Simulation summary

CoGeS (P21/c) / HSE06 + SOC / intrinsic thermopower along the third most conductive direction at room temperature: 573 μV K⁻¹ / intrinsic thermopower along the third most conductive direction at 600 K: 293 μV K⁻¹ / intrinsic thermopower along the third most conductive direction at 900 K: 196 μV K⁻¹